[HSE06+D3, of the electrons alone, at long wavelengths] CaBe2As2 (space group P-3m1): birefringence = 0.105, refractive index = 2.991
[r²SCAN, of the electrons alone, at long wavelengths] Na3LuF6 (space group #146): birefringence = 0.006, refractive index = 1.389
[r²SCAN, of the electrons alone, at long wavelengths] LiSb5S8 (space group #2): birefringence = 0.547, refractive index = 3.159
[r²SCAN, of the electrons alone, at long wavelengths] ordered TlTe0.5S1.5 (space group #62): birefringence = 0.164, refractive index = 2.669
[HSE06, of the electrons alone, at long wavelengths] o-P2O5: birefringence = 0.045, refractive index = 1.525; vs experiment: size of the birefringence = 0.044 (orthorhombic (metastable)), refractive index = 1.578 (O-form, orthorhombic, at 589 nm, middle principal value)
[r²SCAN, of the electrons alone] GaTeI (space group #58): birefringence = 0.387, refractive index = 2.585
[r²SCAN, of the electrons alone, at long wavelengths] K2AgAuTe2 (space group #10): birefringence = 0.962, refractive index = 2.459
[r²SCAN, of the electrons alone] PbS (space group #63): birefringence = 0.662, refractive index = 3.478; vs experiment: PbS (Fm-3m): refractive index = 3.91 (average index)
[r²SCAN, of the electrons alone] RbNaZnTe2 (space group #66): birefringence = 0.142, refractive index = 2.213
[r²SCAN, of the electrons alone, at long wavelengths] TaO2(ClO2) (space group #12): birefringence = 0.520, refractive index = 2.013
[HSE06, of the electrons alone, at long wavelengths] LiSr3NbO6 (space group #167): birefringence = 0.026, refractive index = 1.905
[r²SCAN, of the electrons alone] Ca3AsN (space group #194): birefringence = 0.327, refractive index = 2.851
[HSE06, of the electrons alone, at long wavelengths] LiAuTe (space group Cmcm): birefringence = 0.758, refractive index = 2.460
[r²SCAN, of the electrons alone] WO2F2 (space group #42): birefringence = 0.412, refractive index = 1.932
[r²SCAN, of the electrons alone, at long wavelengths] TeO2 (space group #19): birefringence = 0.114, refractive index = 2.168; vs experiment: TeO2 (phase not stated): refractive index = 2.35 (visible); TeO2 (tellurite, Pbca): size of the birefringence = 0.35 (single crystal, at 671 nm)
[r²SCAN, of the electrons alone] Th2SiO6 (space group #5): birefringence = 0.029, refractive index = 2.001